Within DFT (r2SCAN), Mn2Fe2N [P4/mmm] is found to have a spin polarisation of the current of 1 %, a lowest plasma frequency of any direction of 3.45 eV, a highest plasma frequency of any direction of 3.90 eV, a resistivity times mean free path of 14.2 10⁻¹⁶ Ω m², a resistivity times mean free path, along the best axis of 13.6 10⁻¹⁶ Ω m² and a resistivity times mean free path, along the worst axis of 15.5 10⁻¹⁶ Ω m².